Simulation summary

Within GGA-PBE, double perovskite barium nickel tungstate (remark: in its own antiferromagnetic order) is found to have a magnetic moment of 0.00 μB/formula unit.